DFT results

When the (10-10) face of Nb2AlC MAX phase is calculated with the study of adsorption in HSE06 (starting from r2SCAN's structures), the ΔE_O* (HSE06) is -2.11 eV.
When the (130) face of Be1 Hf6 N4 (No. 63) is calculated with the study of adsorption in HSE06 (starting from r2SCAN's structures), the ΔE_O* (HSE06) is -3.134 eV.
We ran the study of adsorption in HSE06 (starting from r2SCAN's structures) on the (120) face of Au6 Hf1 Y1 (No. 11) and found that its ΔE_O* (HSE06) is -0.76 eV.